Calculated properties

We ran r2SCAN+rVV10 on PaTlK2S4 (P2/m) and found that its thallium electric field gradient (Vzz) is -5.78 ×10²¹ V/m², its EFG asymmetry parameter η at the Tl site is 0.73, its protactinium electric field gradient (Vzz) is 29.2 ×10²¹ V/m² and its EFG asymmetry parameter η at the Pa site is 0.91. When BaP2S6 (C2/c) is calculated with r2SCAN+rVV10, the barium electric field gradient (Vzz) is 4.80 ×10²¹ V/m², the EFG asymmetry parameter η at the Ba site is 0.18, the magnitude of CQ(Ba) is 27.4 MHz, the highest NQR transition frequency for Ba is 13.8 MHz, the phosphorus electric field gradient (Vzz) is -4.16 ×10²¹ V/m² and the EFG asymmetry parameter η at the P site is 0.67. We ran r2SCAN on RuLiCsF6 (P312) and found that its cesium electric field gradient (Vzz) is -13.6 ×10²¹ V/m², its EFG asymmetry parameter η at the Cs site is 0.00, its magnitude of CQ(Cs) is 1.13 MHz, its highest NQR transition frequency for Cs is 0.242 MHz, its lithium electric field gradient (Vzz) is 0.011 ×10²¹ V/m² and its EFG asymmetry parameter η at the Li site is 0.00. When Be2CdK2S4 (C2/m) is calculated with r2SCAN, the beryllium electric field gradient (Vzz) is -0.25 ×10²¹ V/m², the EFG asymmetry parameter η at the Be site is 0.09, the magnitude of CQ(Be) is 0.325 MHz and the highest NQR transition frequency for Be is 0.162 MHz.